Computed values

formula & symmetry & functional & remark & result \\
\hline
HfCr$_3$CN$_3$ & P4/mmm, #123 & PBEsol & another spin order may be lower & total spin moment per formula unit 7.33 μB \\
ReMo2Se4Te2 & P3m1 & r2SCAN+rVV10 & another spin order may be lower & total spin moment per formula unit 0.88 μB \\
YB2C2 & P4/mbm & r2SCAN+rVV10 & - & total magnetic moment per formula unit 0.00 μB \\
calcite-type MgCO$_3$ & - & r2SCAN+rVV10 & - & magnetic moment per formula unit 0.00 μB \\
AlCo$_4$Eu & P6/mmm, #191 & PBE+U & another spin order may be lower & total magnetic moment per formula unit 2.17 μ_B \\
Ba$_{24}$IrB$_8$O$_{24}$P$_7$ & P3m1, #156 & r2SCAN & - & net moment per formula unit 0.00 μB \\
Ba2LaNdN2 & P4mm & PBEsol & another spin order may be lower & magnetic moment per formula unit 3.01 μB \\
Ti4GeC5 & P3m1 & r2SCAN & - & net moment per formula unit 0.00 μB \\
RuZrCa$_2$O$_6$ & I4/m, #87 & PBEsol & another spin order may be lower & total magnetic moment per formula unit 2.0 μB \\
Ac$_3$TlK$_2$Se$_6$ & C2/m, #12 & r2SCAN+rVV10 & - & net moment 0.00 μB/formula unit \\
BaRuCoO5 & C2/c & r2SCAN & doubtful; another spin order may be lower & net magnetic moment 1.00 μB/formula unit \\
CoMnSe2 & R3m & r2SCAN+rVV10 & - & magnetic moment 0.00 μB per formula unit \\
Mn$_4$CaO$_9$ & P4/n, #85 & r2SCAN & another spin order may be lower & total spin moment per formula unit 12.00 μB \\
TiCeGe & P4/nmm, #129 & LDA & - & net magnetic moment 0.00 μB per formula unit \\
Ga$_3$NiCa$_2$ & Cm, #8 & r2SCAN & - & magnetic moment per formula unit 0.00 μB \\
Na2PuZr2Se6 & C2/m & r2SCAN+rVV10 & - & magnetic moment 0.00 μB/formula unit \\
beta-cristobalite SiO$_2$ & I-42d, #122 & HSE06 & - & total magnetic moment per formula unit 0.00 μB \\
MnN & P6$_3$/mmc, #194 & PBEsol & not the ground state & total magnetic moment per formula unit 1.74 μ_B \\
Ti$_2$Gd$_2$O$_7$ & C2/m, #12 & HSE06 & other calculations of this phase find no net moment & magnetic moment per formula unit 14.00 μB \\
Ni$_9$Mn$_8$Li$_{10}$Ge$_9$ & I-4m2, #119 & r2SCAN & - & magnetic moment per formula unit 30.69 μB \\
VPtSi & P63/mmc & HSE06 & other calculations of this phase find no net moment & total spin moment 2.56 μB per formula unit \\
Sn$_2$InCsTe$_6$ & P-31m, #162 & HSEsol & - & net moment 0.00 μB/formula unit \\
CdI2-type MnO$_2$ & - & r2SCAN+U & - & total spin moment 3.0 μB/formula unit \\
K2ZnSiSe4 & I-42m & r2SCAN+rVV10 & - & total magnetic moment per formula unit 0.00 μ_B \\
BiLuCl$_6$ & R-3, #148 & r2SCAN+rVV10 & - & magnetic moment 0.00 μB per formula unit \\
CoBe$_3$NaF$_9$ & Cc, #9 & PBE+U & another spin order may be lower & total spin moment 3.00 μB per formula unit \\
Cs$_2$GeO$_3$ & Cmc2$_1$, #36 & PBE & - & magnetic moment per formula unit 0.00 μB \\
shandite-type Sn$_2$Co$_3$S$_2$ & - & LAK & - & net magnetic moment 4.08 μB/formula unit \\
ScIn3Se6 & R3m & r2SCAN+rVV10 & - & net magnetic moment 0.00 μB/formula unit \\
Co$_2$Cu$_2$TeO$_6$ & C2/m, #12 & SOGGA & another spin order may be lower & total spin moment 5.92 μB/formula unit \\
CrGeMoO$_6$ & P-42$_1$m, #113 & r2SCAN+U & - & magnetic moment 0.00 μB per formula unit \\
IrNiCl$_5$ & C2/m, #12 & r2SCAN+U+rVV10 & - & total magnetic moment 0.00 μB per formula unit \\